First-principles data

1. BaS8 (C2): HSE06 calculated energy gap 3.07 eV
2. La2AlPtGe2 (#7): HSE06 calculated energy gap 0.00 eV
3. Lu6HfO11 (Cmc21): PBE0 calculated energy gap 6.13 eV
4. CdZn3S3Se (#160), +4.5% shear, axes [0001] and [11-20]: HSE06 calculated energy gap 2.30 eV
5. NH4AlGeO4 (#33): r²SCAN calculated energy gap 4.67 eV
6. Ca5Ga2As6 (Pbam): HSE06 calculated energy gap 0.70 eV
7. MgSn2S3 (#139): HSE06 calculated energy gap 0.94 eV
8. TbRu2CP (#63): HSE06 (remark: 4f levels left out) calculated energy gap 0.00 eV
9. C12H8N4O14Pr2 (#15): HSE06 (remark: 4f levels left out) calculated energy gap 4.54 eV
10. LaCmBr3Cl3 (#174), +1.5% strain applied along the [11-20] axis: r²SCAN50 calculated energy gap 7.63 eV
11. W2B (#140), external pressure of 6 GPa: PBEsol calculated energy gap 0.00 eV [measured: W2B (I4/mcm) at ambient pressure: band gap = 0 eV (a metal, no gap)]
12. NbPdSi (Pnma), (110) surface, 8.1 Å film: HSE06 calculated energy gap 0.00 eV